Computed values

Crystal  Space group  Theory  Remark  Net magnetic moment [μB per formula unit]
Ba2FeAgO6  Fm-3m  r²SCAN  not the ground state  3.28
Ni2Co3  No. 166  SCAN+rVV10  -  6.94
Mn2AsPSe8  No. 2  HSEsol  another spin order may be lower  4.94
LiAgFeF4  Pc  PBE+U  -  0.00
SnGa4TeSe3  No. 62  r²SCAN+rVV10  -  0.00
Hf2AsP  No. 194  r²SCAN  -  0.00
Ru2SnSe4  No. 4  r²SCAN+rVV10  -  0.00
PaCu3Te4  No. 215  r²SCAN  -  0.00
Li5Cr4MnO10  R-3m  r²SCAN  another spin order may be lower  16.0
Co5RhMoW  No. 38  WC  another spin order may be lower  1.22
PtBr2  No. 12  r²SCAN+D4  -  0.00
VPt5  Cmmm  WC  other calculations of this phase find no net moment  0.66
Fe2WMoAs4  No. 6  r²SCAN  another spin order may be lower  4.69
CuC4N3  No. 9  r²SCAN  -  0.00
FrCuCl3  I4/mcm  r²SCAN+rVV10  -  0.00
β-ZrNI  -  r²SCAN+rVV10  -  0.00